First-principles data

formula; space group; case; method; remark; result
CsKPdBr4; Pmmm; -; r2SCAN+rVV10; -; "mean Cs Bader volume 37.0 Å³; mean K Bader volume 21.7 Å³; mean Pd Bader volume 24.0 Å³; mean Br Bader volume 38.1 Å³"
c-BP; -; -1.6% uniaxial strain along [001]; r2SCAN+rVV10; -; "energy difference ΔE with respect to the unstrained lattice 3.231 meV atom⁻¹; axial stress under uniaxial loading (tensile positive) -5.410 GPa"
amorphous Hf74Ta26 oxide; -; -; r2SCAN+rVV10; a learned potential made the glass; "density 9.204 g/cc; Young's modulus of elasticity 142.379 GPa; mean cation coordination number 6.417; average bond length d_avg 2.081 angstrom; formation energy per atom -3.535 eV atom⁻¹"
Zr2Si(101)/LaRh2(100) junction; -; -; r2SCAN+rVV10; -; "interface separation energy 4.05 J m⁻²; shortest film–substrate distance 2.35 angstrom; work function of Zr2Si minus that of LaRh2 -0.545 eV"
double perovskite LiLa2NbO6; -; -; r²SCAN; -; calculated E_g (direct) 4.035 eV
La6Ir2O; P2_1/c, #14; -; r²SCAN; -; elastic tensor component C46 1.0 GPa
Ag5Au6Sn; Immm, #71; -; r²SCAN; -; formation energy from the elements -0.06 eV atom⁻¹
BeZnSn2As4; I-42m, #121; (100) slab, 14.4 Å film; r²SCAN; doubtful: the gap is so narrow that the bands may be crossed or inverted; calculated E_g (direct) 0.061 eV
TaCd6Al2; I4/mmm, #139; (001) slab; r²SCAN; -; surface energy per unit area 0.49 J m⁻²
C16H24CoKO10; R3, #146; -; r2SCAN+rVV10; -; "m*_DOS (electrons) 26 mₑ; effective density of states for electrons at room temperature 3.3e+21 cm^-3; energy separation to the next conduction band 0.00 eV; valence-band density-of-states effective mass 43 mₑ; N_v at room temperature 7.2e+21 cm^-3; ΔE(VB1–VB2) 0.00 eV"
VNb5N6; P-62m, #189; -; HSE06; -; N(E) within ~0.4 eV of E_F 0.160 states/eV per atom
Ca5YPd6; Cmmm, #65; -; r²SCAN; -; volume 21.5 Å³ per atom
Ga2AsSb(001) contacted by Rh2Ge; -; -; r²SCAN; -; interfacial energy 0.41 J m⁻²
NaSi2N3; Cmc2_1, #36; -; HSE06; -; calculated smallest valence-to-conduction band separation at the same k-point 5.92 eV
Ba2Pd3PtSb4; P-4m2, #115; -; r²SCAN; -; "barium 5d density of states at the Fermi energy per eV per barium atom 0.48; palladium 4d density of states at the Fermi energy per eV per palladium atom 0.31; platinum 5d density of states at the Fermi energy per eV per platinum atom 0.49; antimony 5s density of states at the Fermi energy per eV per antimony atom 0.050; antimony 5p density of states at the Fermi energy per eV per antimony atom 0.55"
RbLiUBr6; P-31c, #163; -; r2SCAN+U; -; "energy above the ground-state hull 16 meV atom⁻¹; density 3.95 g/cc"